crystal	space group	system	functional	remark	result
hexagonal K₆NbP₄	P6₃mc, #186	-	r2SCAN+rVV10	-	saturation magnetization 0.033 T; spin polarization P at the Fermi energy -100 %
Ca2NiCu3Ga4	P-4m2	-	r2SCAN	-	density of states at the Fermi energy 0.45 per eV per atom
cubic diamond (C)	-	substitutional O dopant paired with a substitutional S dopant	HSE06	-	(+1/+2) CTL above the VBM 1.28 eV; (+1/+2) CTL below the CBM 4.02 eV
cubic ScMnPd₂	Fm3̄m, #225	-	r2SCAN	-	magnetization M 1.13 μB/atom
monoclinic Cu₂SiS₃	Cc, #9	Cu-site vacancy, site 4a: 0 0.09 0	HSE06	-	acceptor ionization energy (-1/0) 0.13 eV; (-1/0) CTL below the CBM 2.33 eV
monoclinic Ba₂LaMoO₆	C2/m, #12	-	HSE06	-	maximum absolute site-projected moment within Mo spheres 0.50 μ_B
rhombohedral VMnCo₄Si₂	R3̄m, #166	-	r2SCAN + SOC	-	spin contribution to the magnetization 1.05 T
trigonal ZrCo₂P₂	P3̄m1, #164	-	r2SCAN	-	ΔEf -0.94 eV/atom
orthorhombic LaPdCuAl₅	Imm2, #44	-	r2SCAN	-	first-neighbor distance r(Cu–Al) 2.36 Å; first-neighbor distance r(Pd–Al) 2.40 Å; first-neighbor distance r(La–Cu) 3.18 Å
tetragonal ordered AgCl₀.₇₅Br₀.₂₅	I4̄2m, #121	uniaxially strained by +1.5% along [001]	HISS	-	computed bandgap energy 3.22 eV
monoclinic CsRuS₂	C2/m, #12	-	r2SCAN+rVV10	-	abs(CQ) for Ru 155 MHz; position of the highest-frequency peak in the ruthenium NQR spectrum 46.4 MHz
delafossite CuCoO2	R-3m	-	r2SCAN+U	-	vibrational frequency with the highest IR intensity 618 cm-1; IIR of the strongest band 1155 km/mol; total IR intensity 1395 km/mol; maximum polar-mode LO frequency ωLO 766 cm-1
(0001)-oriented rhombohedral Mn₂InCr₃Se₈ surface	R3̄m, #166	outermost layer half a plane of In, subsurface Mn	r2SCAN	-	work function φ 5.17 eV
Mn2CoAl3	P4/mmm	(001) surface, ending in Al over Co	r2SCAN	-	work function φ 3.41 eV
tetragonal Ba₂Sr₂As₂O	I4/mmm, #139	-	r2SCAN+rVV10	-	Ba 5p orbital occupancy per atom 6.0; occupied Ba 5p band centre relative to the VBM -13.27 eV; As 4s orbital occupancy per atom 1.8; occupied As 4s band centre relative to the VBM -9.01 eV; As 4p orbital occupancy per atom 4.9; occupied As 4p band centre relative to the VBM -1.00 eV
orthorhombic MgMn₂NAs	Cmcm, #63	-	SOGGA	-	density of electronic states g(E) within roughly 0.2 eV on either side of the Fermi level 0.894 states/eV per atom
hexagonal Ba₃(BO₃)P	P6₃/mmc, #194	O-site vacancy	HSE06	further charges may be stable	(+1/+2) CTL above the VBM 0.21 eV; (+1/+2) CTL below the CBM 2.06 eV; (0/+1) CTL above the VBM 0.83 eV; donor ionization energy (0/+1) 1.44 eV
cubic ScRhPo	F4̄3m, #216	-	HSE06	-	computed band gap in the presence of spin-orbit coupling 0.00 eV
cubic Pt₆AlSn	Fm3̄m, #225	-	r2SCAN, with independent particles	-	193 nm k value of the film 1.70; 193 nm refractive index (RI) of the film 2.07
monoclinic MnCr₂S₄	C2/m, #12	-	r2SCAN	-	K/G 1.57; longitudinal elastic wave velocity (vl) 5.80 km/s; vt 3.40 km/s; Debye-averaged speed of sound 3.77 km/s; Debye temperature 433 K; amorphous limit of the lattice thermal conductivity 1.0 W/(m·K)
tetragonal ScHf₂Si₂	P4/mbm, #127	-	r2SCAN	-	interband ε2 averaged over 800–2500 nm 31
orthorhombic Ba₄In₆O₁₃	Iba2, #45	hole carriers	HSE06 + SOC	-	Seebeck coefficient at 600 K and a carrier concentration of 1e+18 cm⁻³ 556 uV/K; Seebeck coefficient at 600 K and a carrier concentration of 1e+19 cm⁻³ 357 uV/K; Seebeck coefficient at 600 K and a carrier concentration of 1e+20 cm⁻³ 161 uV/K; Seebeck coefficient at 600 K and a carrier concentration of 1e+21 cm⁻³ 23 uV/K
CuAl₀.₂₅In₀.₇₅Se₂	I4̄2d, #122	statistically disordered mixed crystal	r2SCAN	-	mixing enthalpy 4.7 meV atom⁻¹; alloy interaction parameter 0.101 eV per shared site; crystal density 5.48 g/cm^3; (V − V_Vegard)/V_Vegard 0.0 %
orthorhombic Y₃Si₂O₈Cl	Pnma, #62	-	HSE06	-	computed bandgap energy 6.32 eV